{"compound": "La2Sc3In2N7", "space_group": "R3m", "method": "r2SCAN", "ΔHf [eV/atom]": -1.2}
{"compound": "BaCuPS4", "space_group": "I-4", "method": "SevenNet-l3i5 (machine-learned potential)", "ΔHf [eV/atom]": -0.8}
{"compound": "titanium rhodium germanide Ti2RhGe2", "space_group": "C2/m", "method": "r2SCAN", "3d-projected local density of states at the Fermi level per eV per titanium atom": 1.22, "4d-projected local density of states at the Fermi level per eV per rhodium atom": 0.55, "4s-projected local density of states at the Fermi level per eV per germanium atom": 0.010, "4p-projected local density of states at the Fermi level per eV per germanium atom": 0.15}
{"compound": "Ca-Cu-Ga-Al compound CaCuGa2Al", "space_group": "I-4m2", "method": "r2SCAN", "C_abs/V of a small sphere in water (400–700 nm) [μm²/μm³]": 15, "C_abs/V of a small sphere in water (700–1350 nm) [μm²/μm³]": 8.4}
{"compound": "Ni-Ir-Ga compound Ni4IrGa5", "space_group": "P4/mmm", "method": "r2SCAN", "electronic density of states at the Fermi level N(EF) [per eV per atom]": 0.38}
{"compound": "inverse spinel Zn2SnO4", "space_group": "Imma", "system": "(001) surface", "method": "r²SCAN+rVV10", "E_surf [J/m²]": 1.6}
{"compound": "Cr-Cu compound CrCu3", "space_group": "I4/mmm", "system": "same cell size and shape as CrAl3", "method": "PBEsol", "bulk modulus B [GPa]": 59}
{"compound": "vanadium iron carbide V2Fe2C3", "space_group": "C2/m", "method": "r2SCAN", "shear modulus G [GPa]": 103, "tensile modulus [GPa]": 265}